First-principles data

BiCaO<sub>2</sub>I (Cmcm) / HSE06 hybrid DFT / theoretical bandgap energy 3.77 eV
TaMg<sub>2</sub>N<sub>3</sub> (C2/c) / r2SCAN meta-GGA / 44 component of the elastic stiffness tensor in Voigt notation 63.2 GPa / 55 component of the elastic stiffness tensor in Voigt notation 115 GPa / 66 component of the elastic stiffness tensor in Voigt notation 115 GPa / 15 component of the elastic stiffness tensor in Voigt notation 11.0 GPa / 25 component of the elastic stiffness tensor in Voigt notation 12.7 GPa / 35 component of the elastic stiffness tensor in Voigt notation -62.5 GPa
W5Ta4 (C2/m) / DFT (PBEsol) / DOS near E<sub>F</sub> (about ±0.2 eV) 0.558 states/eV per atom / Hill-averaged shear modulus G<sub>H</sub> 107.5 GPa / modulus of elasticity (Hill average) 284.5 GPa / Poisson's ratio (Voigt–Reuss–Hill average) 0.324 / isotropic aggregate V<sub>P</sub> 4.727 km/s / speed of sound (shear waves, polycrystal) 2.413 km/s
Al<sub>4</sub>Pd<sub>2</sub>Rh (Cmmm) / r2SCAN meta-GGA / Drude plasma energy ħΩ_p 5.39 eV / RMS Fermi velocity 7.84 ×10⁵ m/s / ρ<sub>0</sub> × λ 13.8 ×10⁻¹⁶ Ω m² / minimum plasma energy ħω_p 4.86 eV / largest intraband plasma frequency 5.76 eV / ρ<sub>0λ</sub> along the best axis 12.3 ×10⁻¹⁶ Ω m²
tetragonal Hf<sub>2</sub>Ge (211) on top of rhombohedral RbTbS<sub>2</sub> (0001) / r²SCAN+rVV10 / shortest distance across the interface 3.78 Å / interface dipole 2.35 eV
FeMoGe (F-43m) / r2SCAN meta-GGA / energy above the ground-state hull 70 meV per atom / atomisation energy per atom 4.77 eV atom⁻¹ / volumetric mass density 8.58 g cm⁻³
NpCs<sub>2</sub>Br<sub>2</sub>Cl<sub>4</sub> (I4/mmm) / r²SCAN+rVV10 / energy above the ground-state hull 6 meV per atom / atomisation energy per atom 3.87 eV atom⁻¹ / volumetric mass density 4.40 g cm⁻³ / E<sub>form</sub> (SOC) -2.237 eV atom⁻¹
CrMoY<sub>2</sub>Si<sub>2</sub>C (Cm) / r2SCAN meta-GGA / mean atomic volume 16.9 Å^3/atom
Zr<sub>6</sub>NiBr<sub>15</sub> (Im-3m) / r²SCAN+rVV10 / electronic density of states at the Fermi level N(E<sub>F</sub>) 0.41 per eV per atom
Sr4Ru4O11 (Pm) / HSE06 hybrid DFT / theoretical bandgap energy 0.00 eV
ZnO (P63mc), electrons / HSE06+SOC / thermoelectric power (TEP) at 600 K with doping of 1e+19 per cubic centimetre -215 μV K⁻¹ / thermoelectric power (TEP) at 600 K with doping of 1e+20 per cubic centimetre -75 μV K⁻¹
ReCs<sub>2</sub>ClF<sub>6</sub> (C2/m) / r2SCAN meta-GGA / fluorine 2p occupation number per atom 5.5 / band center ε_2p − E<sub>VBM</sub> of occupied F states -5.12 eV
Ta<sub>2</sub>Bi<sub>4</sub>O<sub>11</sub> (P-1) / HSE06 hybrid DFT / magnetic moment 0.00 μB/atom
Zn3BeS4 (I-42m) / r²SCAN with HSE06 band edges / Fermi-level limit for hole doping measured upward from the top of the valence band -0.21 eV / n-type doping limit below the CBM 0.70 eV
half-Heusler RhHfSb, holes / r²SCAN+SOC (remark: The undoped crystal's own electrons and holes change the coefficient by 10 μV/K or more up to 10¹⁸ per cm³ at 900 K, and the second set's often at heavier doping and lower temperature too. Those values hang on the gap, and on giving electrons and holes the same relaxation time. HSE06 gives these bands a gap of 1.44 eV) / thermoelectric power (TEP) at 300 K with doping of 1e+18 per cubic centimetre 545 μV K⁻¹ / thermoelectric power (TEP) at 300 K with doping of 1e+19 per cubic centimetre 349 μV K⁻¹ / thermoelectric power (TEP) at 300 K with doping of 1e+20 per cubic centimetre 170 μV K⁻¹ / thermoelectric power (TEP) at 300 K with doping of 1e+21 per cubic centimetre 47 μV K⁻¹
(0 1 0)-oriented ZrSrSi<sub>2</sub>O<sub>7</sub> surface (P2<sub>1</sub>/c), top layer SrZr, then O, from the bulk band edges / HSE06 hybrid DFT / surface IP 6.23 eV
ordered SrZn<sub>1.5</sub>Cd<sub>0.5</sub>O<sub>3</sub> (C2) / HISS+SOC / lowest q = 0 optical phonon frequency ν<sub>opt</sub> (minus sign if imaginary) 42.14 cm^-1
(1 0 0)-oriented Ga<sub>7</sub>Co<sub>3</sub> surface (Im-3m) / r2SCAN meta-GGA (remark: perhaps lowered by a distortion) / surface energy 1.16 J/m^2
IrFeCaSi<sub>2</sub> (I-4m2) / r2SCAN meta-GGA / 11 component of the elastic stiffness tensor in Voigt notation 215 GPa / 12 component of the elastic stiffness tensor in Voigt notation 67.5 GPa / 13 component of the elastic stiffness tensor in Voigt notation 92.5 GPa / 33 component of the elastic stiffness tensor in Voigt notation 172 GPa / 44 component of the elastic stiffness tensor in Voigt notation 80.8 GPa / 66 component of the elastic stiffness tensor in Voigt notation 79.9 GPa
Rh<sub>3</sub>CrSe<sub>4</sub> (P-43m) / r2SCAN meta-GGA / magnetic moment 0.00 μB/atom
NpCd11 (Pm-3m) / r2SCAN meta-GGA / neptunium 6d density of states at the Fermi energy per eV per neptunium atom 0.66 / neptunium 5f density of states at the Fermi energy per eV per neptunium atom 0.34 / cadmium 4d density of states at the Fermi energy per eV per cadmium atom 0.004
Na2S2O7 (P-1), electrons / r²SCAN+SOC / highest power factor normalised by the relaxation time at 300 K 3.2 ×10¹⁰ W/(m K² s) / highest power factor normalised by the relaxation time at 600 K 8.7 ×10¹⁰ W/(m K² s) / highest power factor normalised by the relaxation time at 900 K 16 ×10¹⁰ W/(m K² s)
Nb3Co2PtSi3 (P3m1) / SevenNet-l3i5 (machine-learned potential) / formation energy from the elements -0.42 eV atom⁻¹
Ga<sub>6</sub>NiMgCa<sub>2</sub> (P-3m1) / r2SCAN meta-GGA / mean atomic volume 19.7 Å^3/atom